Compound & Space group & System & Method & Remark & Result \\
\hline
W2MoSe6 & P-6m2 & W vacancy, in the growth that favours it most & r²SCAN+rVV10 with HSE06 band edges & - & formation energy at the VBM for charge state +1 3.49 eV; formation energy at the VBM for charge state 0 3.45 eV; formation energy at the VBM for charge state -1 4.10 eV; formation energy at the VBM for charge state -2 5.05 eV; formation energy at the VBM for charge state -4 7.16 eV \\
Sr$_{4}$Se$_{3}$S & R$\bar{3}$m & $\mathrm{F_{Se}}$ center, growth environment most conducive to this defect, lattice site 6c (0, 0, 0.25) & r²SCAN+rVV10 with HSE06 band edges & further charges may be stable & formation energy at the VBM for charge state +1 -1.65 eV; formation energy at the VBM for charge state -1 4.73 eV \\
roterbärite (BiCuPdSe$_{3}$) & - & $\mathrm{Ho_{Bi}}$ center, in the growth limit that most favours this defect & r²SCAN with HSE06 band edges & - & formation energy at the VBM for charge state 0 1.16 eV \\
BaSbO2Cl & Cmcm & N on O's site, in the growth that favours it most & r²SCAN with HSE06 band edges & further charges may be stable & formation energy at the VBM for charge state 0 2.75 eV; formation energy at the VBM for charge state -1 4.32 eV \\
BiCuO$_{2}$ & P2$_{1}$/m & $\mathrm{V_{Bi}}$ center, in the growth limit that most favours this defect & r²SCAN+rVV10 with HSE06 band edges & further charges may be stable & formation energy at the VBM for charge state +1 5.95 eV; formation energy at the VBM for charge state -1 5.45 eV; formation energy at the VBM for charge state -2 5.56 eV; formation energy at the VBM for charge state -3 6.11 eV \\
Ge$_{2}$TeSe & Pm & $\mathrm{V_{Te}}$ center, in the growth limit that most favours this defect & r²SCAN+rVV10 with HSE06 band edges & further charges may be stable & formation energy at the VBM for charge state +2 1.68 eV; formation energy at the VBM for charge state 0 1.87 eV \\
MgHgCd$_{2}$Se$_{4}$ & I$\bar{4}$2m & $\mathrm{Fe_{Mg}}$ center, in the growth limit that most favours this defect & r²SCAN+rVV10 with HSE06 band edges & - & formation energy at the VBM for charge state +2 -0.13 eV; formation energy at the VBM for charge state +1 -0.70 eV; formation energy at the VBM for charge state 0 0.25 eV; formation energy at the VBM for charge state -1 2.38 eV \\
C$_{6}$H$_{5}$Cl$_{2}$NaO$_{4}$S & P2$_{1}$/c & $\mathrm{V_{Cl}}$ center, 4e site (0.42, 0.69, 0.92), in equilibrium with the decomposition products of the host & r²SCAN+rVV10 with HSE06 band edges & further charges may be stable & formation energy at the VBM for charge state +1 2.33 eV; formation energy at the VBM for charge state 0 2.17 eV; formation energy at the VBM for charge state -1 5.88 eV \\
Ca$_{4}$MgSi$_{2}$N$_{6}$ & Fddd & $\mathrm{V_{N}}$ center, at (0.12, 0.49, 0.12), Wyckoff 16f, defect E$_{form}$ minimized over allowed chemical potentials & r²SCAN with HSE06 band edges & - & formation energy at the VBM for charge state +3 -1.99 eV; formation energy at the VBM for charge state +2 -1.69 eV; formation energy at the VBM for charge state +1 -1.02 eV; formation energy at the VBM for charge state 0 1.64 eV; formation energy at the VBM for charge state -1 5.08 eV \\
NdBi$_{2}$O$_{4}$Br & P4/mmm & $\mathrm{Zr_{Nd}}$ center, in the growth limit that most favours this defect & r²SCAN with HSE06 band edges & further charges may be stable & formation energy at the VBM for charge state +1 -1.67 eV; formation energy at the VBM for charge state 0 0.47 eV \\
C$_{18}$H$_{15}$CrNO$_{3}$ & P$\bar{1}$ & $\mathrm{V_{H}}$ center, Wyckoff position 2i (0.18, 0.81, 0.85), chemical potentials set by the decomposition products & r²SCAN+rVV10 with HSE06 band edges & further charges may be stable & formation energy at the VBM for charge state 0 2.09 eV; formation energy at the VBM for charge state -1 5.29 eV \\
In$_{3}$PO$_{4}$ & P6$_{3}$ & $\mathrm{H_{i}}$ center, in the growth limit that most favours this defect & r²SCAN with HSE06 band edges & - & formation energy at the VBM for charge state +1 1.04 eV; formation energy at the VBM for charge state 0 1.68 eV; formation energy at the VBM for charge state -1 2.08 eV \\
BaCu$_{6}$Ge$_{2}$S$_{8}$ & Pbcm & $\mathrm{Ba_{Cu}}$ center, lattice site 8e (0.44, 0.59, 0.55), growth environment where the defect forms most readily & r²SCAN with HSE06 band edges & - & formation energy at the VBM for charge state +1 0.56 eV; formation energy at the VBM for charge state 0 2.30 eV; formation energy at the VBM for charge state -1 3.82 eV \\
In$_{2}$AlAs$_{3}$ & I$\bar{4}$m2 & $\mathrm{As_{i}}$ center, in the growth limit that most favours this defect & r²SCAN+rVV10 with HSE06 band edges & - & formation energy at the VBM for charge state +3 2.40 eV; formation energy at the VBM for charge state +2 2.27 eV; formation energy at the VBM for charge state +1 2.37 eV; formation energy at the VBM for charge state 0 2.82 eV; formation energy at the VBM for charge state -1 4.01 eV; formation energy at the VBM for charge state -2 5.77 eV \\
SrCuSF & P4/nmm & $\mathrm{O_{F}}$ center, in the growth limit that most favours this defect & r²SCAN with HSE06 band edges & - & formation energy at the VBM for charge state 0 1.36 eV; formation energy at the VBM for charge state -1 1.50 eV \\
scheelite-type CaZnF$_{4}$ & - & $\mathrm{F_{i}}$ center, in the growth limit that most favours this defect & r²SCAN with HSE06 band edges & further charges may be stable & formation energy at the VBM for charge state 0 0.70 eV; formation energy at the VBM for charge state -1 3.58 eV \\
Mg4TeSe3 & R3m & F on Se's site, site 3a at 0 0 0.81, in the growth that favours it most & r²SCAN+rVV10 with HSE06 band edges & - & formation energy at the VBM for charge state +1 0.24 eV; formation energy at the VBM for charge state 0 2.08 eV; formation energy at the VBM for charge state -1 4.20 eV \\
Sr$_{3}$Al$_{3}$Ge$_{2}$SbO$_{14}$ & P321 & $\mathrm{H_{i}}$ center, in the growth limit that most favours this defect & r²SCAN with HSE06 band edges & - & formation energy at the VBM for charge state +1 -2.04 eV; formation energy at the VBM for charge state -1 6.01 eV \\
Rb$_{2}$SrThS$_{4}$ & P2/m & $\mathrm{Ba_{Rb}}$ center, lattice site 1e (0.5, 0.5, 0), growth environment where the defect forms most readily & r²SCAN+rVV10 with HSE06 band edges & further charges may be stable & formation energy at the VBM for charge state +1 -2.64 eV; formation energy at the VBM for charge state 0 0.26 eV \\
Pb2Ti3O8 & C2/m & interstitial Ti, in the growth that favours it most & r²SCAN+rVV10 with HSE06 band edges & further charges may be stable & formation energy at the VBM for charge state +4 -5.28 eV; formation energy at the VBM for charge state +3 -3.34 eV \\
ZnBeSe$_{2}$ & I$\bar{4}$2d & $\mathrm{F_{Se}}$ center, in the growth limit that most favours this defect & r²SCAN with HSE06 band edges & - & formation energy at the VBM for charge state +1 0.43 eV; formation energy at the VBM for charge state 0 2.75 eV; formation energy at the VBM for charge state -1 4.40 eV; formation energy at the VBM for charge state -2 8.37 eV; formation energy at the VBM for charge state -3 11.96 eV \\
Ba$_{2}$CaBi$_{2}$ & Cmc2$_{1}$ & $\mathrm{O_{Bi}}$ center, Wyckoff site 4a, (x, y, z) = (0, 0.18, 0.74), atomic chemical potentials minimizing the defect formation energy & r²SCAN+rVV10 with HSE06 band edges & - & formation energy at the VBM for charge state +1 1.23 eV; formation energy at the VBM for charge state 0 2.21 eV; formation energy at the VBM for charge state -1 3.84 eV \\
IrS2 & Pnma & S vacancy, site 4c at 0.49 0.25 0.72, in the growth that favours it most & r²SCAN with HSE06 band edges & further charges may be stable & formation energy at the VBM for charge state +2 2.10 eV; formation energy at the VBM for charge state 0 1.76 eV; formation energy at the VBM for charge state -1 2.92 eV; formation energy at the VBM for charge state -2 4.14 eV \\
RuSe$_{2}$ & Pa$\bar{3}$ & $\mathrm{F_{Se}}$ center, in the growth limit that most favours this defect & r²SCAN with HSE06 band edges & - & formation energy at the VBM for charge state +1 0.41 eV; formation energy at the VBM for charge state 0 1.44 eV; formation energy at the VBM for charge state -1 2.89 eV \\